{"compound": "orthorhombic CoPd2Y2", "space_group": "Immm, orthorhombic", "system": "at 15 GPa", "method": "DFT (r2SCAN)", "electronic density of states near the Fermi level (within about 0.2 eV) [states/eV per atom]": 0.782}
{"compound": "orthorhombic C8H6Br2CdN4", "space_group": "Cmcm, orthorhombic", "system": "(001) surface, Br-terminated, with CdC8N4H6 beneath", "method": "r²SCAN+rVV10", "position of filled surface states above the valence band edge [eV]": 0.25, "azimuthally averaged tensile surface stress [N/m]": 0.2}